Calculated properties

Formula  Space group  Case  Method  Remark  Result
NH4CsF2  Pnma  N vacancy  r2SCAN with HSE06 band edges  -  N_unpaired (q = +3) 0.00; N_unpaired (q = +2) 1; N_unpaired (q = +1) 0.00
In2O(PO4)  P-1  C incorporated on the O sublattice (C_{O}), 2i site at (0.21, 0.18, 0.71)  r2SCAN with HSE06 band edges  -  N_unpaired (q = 0) 0.00; N_unpaired (q = -1) 1; N_unpaired (q = -2) 0.00
YSeF  P21/m  Y self-interstitial (Y_{i})  r2SCAN with HSE06 band edges  -  N_unpaired (q = +3) 0.00; N_unpaired (q = +2) 1; N_unpaired (q = +1) 2; N_unpaired (q = -2) 1
brannerite-type MgV2O6  C2/m  Cl incorporated on the O sublattice (Cl_{O}), 4i site at (0.35, 0, 0.89)  r2SCAN with HSE06 band edges  -  N_unpaired (q = +1) 0.00; N_unpaired (q = 0) 1
Pb2SmAl3O8  Pn-3m  O-site vacancy (V_{O}), Wyckoff position 8e at (0.14, 0.14, 0.14)  r2SCAN with HSE06 band edges  The perfect crystal gains by a distortion that a defect or a carrier set off in another calculation, so it is probably unstable at 0 K, and these numbers are for the undistorted form  N_unpaired (q = +2) 0.00; N_unpaired (q = +1) 1; N_unpaired (q = 0) 0.00; N_unpaired (q = -1) 1
RbSbS2  P-1  S-site vacancy (V_{S}), 2i site at (0.33, 0.98, 0.37)  r2SCAN+rVV10 with HSE06 band edges  further charges may be stable  N_unpaired (q = +2) 0.00; N_unpaired (q = +1) 1; N_unpaired (q = 0) 0.00
chalcopyrite ZnSiSb2  -  Si self-interstitial (Si_{i})  r2SCAN+rVV10 with HSE06 band edges  -  N_unpaired (q = +2) 0.00; N_unpaired (q = +1) 1; N_unpaired (q = 0) 0.00; N_unpaired (q = -1) 1; N_unpaired (q = -2) 0.00
C2H9BKN  P21/c  O incorporated on the N sublattice (O_{N})  r2SCAN+rVV10 with HSE06 band edges  -  N_unpaired (q = +1) 0.00; N_unpaired (q = 0) 1; N_unpaired (q = -1) 0.00